First-principles data

Task: estimate the r2SCAN+D3(BJ) result for Au2NaKSe2 (Amm2).
Answer: hole conductivity effective mass (directional harmonic mean) 0.726 m_0

Task: estimate the r2SCAN result for AlGa2Mg8 (Immm).
Answer: volume-specific absorption cross-section σ_abs/V of a small sphere in H₂O (400–700 nm) 6.2 μm²/μm³ and volume-specific absorption cross-section σ_abs/V of a small sphere in H₂O (700–1350 nm) 2.8 μm²/μm³